Calculated properties

formula & symmetry & theory & remark & result \\
\hline
plutonium monobismuthide & Fm$\bar{3}$m, #225 & PET-OMat-S (machine-learned potential) & not the ground state & unit cell volume (8 atoms) 265.4 Å³ \\
PbSc & P2$_1$/m, #11 & PET-OMAD-S (machine-learned potential) & - & unit cell volume 98.06 Å³; number of atoms in the cell 4 \\